First-principles data

crystal	symmetry	functional	compression modulus [GPa]
Ca2SO	P4/mmm	DFT (PBEsol)	76